Computed values

Zn3Ga2Se6 [R3]; LDA; cell volume V (hexagonal axes) 741.1 Å³; number of formula units Z 3
HfTiSiGe [Pmma]; MACE-MPA-0 (machine-learned potential) (remark: doubtful); conventional cell volume 134.9 Å³; number of formula units Z 2